Calculated properties

La2Pt4Al3 in #64 by r²SCAN => mean Bader basin volume V_Bader of La 19.9 Å3, mean Bader basin volume V_Bader of Pt 27.4 Å3, mean Bader basin volume V_Bader of Al 7.5 Å3